First-principles data

Crystal	Space group	Theory	Result
NaCoVSe3	P21/m	r2SCAN	energy of formation -0.8 eV per atom
rhombohedral Mg2ZnNpO6	R3	r2SCAN	site moments (Np) 1.04 μB